First-principles data

| formula | space group | system | method | remark | E_form [eV atom⁻¹] | experiment |
|---|---|---|---|---|---|---|
| Ba4Bi2O | I4mm | - | MACE-MPA-0+D3(BJ) (machine-learned potential) | - | -1.50 | - |
| MgYLa₂O | P4/mmm | - | HSE06 hybrid DFT | doubtful: it includes the strain energy of another functional's geometry | -1.24 | - |
| RbAgRuF₆ | P312 | - | r2SCAN meta-GGA | - | -2.10 | - |
| LaMgPt₂Ga | I-4m2 | - | r2SCAN meta-GGA | - | -1.02 | - |
| Ti2Pt2PbSi | R3m | - | PET-OMat-S (machine-learned potential) | - | -0.70 | - |
| Mg₃Se₂S | P-3m1 | - | r2SCAN+rVV10 | - | -1.54 | - |
| MnScO3 | P21/c | - | r2SCAN+U | - | -2.95 | - |
| NH₄BC₄N₄ | I4₁/a | - | r2SCAN+rVV10 | - | 0.01 | - |
| ScMo₃C₃ | Pm-3m | - | r2SCAN meta-GGA | - | -0.21 | - |
| PbGe₃ | R3m | - | r2SCAN meta-GGA | - | 0.18 | - |
| cotunnite-type SnCl2 | Pnma | - | r2SCAN+D3 | - | -1.20 | formation enthalpy -325.1 kJ/mol, or -1.123 eV/atom (298 K) |
| Ta₂₄Al₆C₁₈Cl | P-62m | treated as non-magnetic | r2SCAN meta-GGA | - | -0.56 | - |